Simulation summary

r²SCAN predicts that TlCoMn2O6 in P-31m has a net moment of 0.00 μB/formula unit.

GGA-PBEsol predicts that Mg3Hg4Pb in P4/mmm has a net magnetic moment of 0.00 μB per formula unit.

r²SCAN gives Mg4PdO6 in C2/m a magnetic moment per formula unit of 0.00 μB.

r²SCAN predicts that EuCo9Si2 in I41/amd has a net magnetic moment of 5.91 μB per formula unit.

r²SCAN predicts that Y3Co4 in Immm has a M_tot per f.u. of 0.00 Bohr magnetons.

r²SCAN predicts that ditungsten trinitride in Cm has a magnetic moment of 0.00 μB/formula unit.

r²SCAN gives KLa2NbO6 in C2/m a net magnetisation of 0.00 μB per formula unit.

HSE06 predicts that Sc2Al in P63/mmc (remark: in its own antiferromagnetic order) has a total spin moment of 0.00 μB per formula unit.

r²SCAN gives gold(I) cyanide in P6mm a M_tot per f.u. of 0.00 Bohr magnetons.

r²SCAN predicts that Cs2Pb4O7 in P-3 has a net moment per formula unit of 0.00 μB.

HSE06 gives CsLaZnTe3 in Cmcm a net magnetic moment of 0.00 μB per formula unit.

HSE06+D3 predicts that CoSnF7 in P2_1/c has a total spin moment per formula unit of 0.00 μB.

r²SCAN gives aurostibite (gold diantimonide) a M_tot per f.u. of 0.00 Bohr magnetons.

r²SCAN predicts that LiLaSnP2 in Cmc2_1 has a magnetic moment of 0.00 μB per formula unit.

r²SCAN predicts that TiMoSb in I4/mmm has a magnetic moment of 0.00 μB/formula unit.

r²SCAN predicts that RbNiMoO4F in C2/c has a net magnetisation of 0.00 μB per formula unit.

r²SCAN gives osmium digermanide in C2/m a net moment of 0.00 μB/formula unit.

r²SCAN predicts that SrSi2-type barium disilicide has a total magnetic moment per formula unit of 0.00 μB.

r²SCAN predicts that Ti4AgZn5 in P4/mmm has a total spin moment of 0.00 μB per formula unit.

GGA-PBEsol predicts that W4BeB4 in Cmcm has a net magnetisation of 0.00 μB per formula unit.

r²SCAN+U gives Cs4Mo4(TeO4)(SO4)7 in P3 (remark: the magnetic order is undecided) a total magnetic moment of 12.0 μB per formula unit.

r²SCAN predicts that GeSi in P6_3mc has a total magnetic moment of 0.00 μB per formula unit.

PBE+U predicts that BaCr7O12 in Im-3 (remark: another spin order may be lower) has a net magnetisation of 20.0 μB per formula unit.

r²SCAN predicts that Hf2GeN in P6_3/mmc has a total magnetic moment of 0.00 μB/formula unit.

r²SCAN predicts that YScMg4 in F-43m has a total spin moment of 0.88 μB/formula unit.

r²SCAN predicts that LaCr4C4 in I4/m has a net moment per formula unit of 0.00 μB.

PBE+U predicts that EuNi10P2 in P4/nmm (remark: another spin order may be lower) has a net magnetisation of 6.42 μB per formula unit.

r²SCAN+U predicts that FeMo2O4 in I4_1/amd (remark: the magnetic order is undecided) has a net moment per formula unit of 0.00 μB.

WC gives iron dioxide in P4_2nm a magnetic moment of 0.00 μB/formula unit.

r²SCAN+rVV10 gives HgZnS2 in I-42d a total magnetic moment of 0.00 μB per formula unit.

r²SCAN+rVV10 predicts that Cs2KYF6 in Fm-3m has a net moment per formula unit of 0.00 μB.

r²SCAN predicts that La6CoSn2S14 in P3 has a magnetic moment of 3.00 μB/formula unit.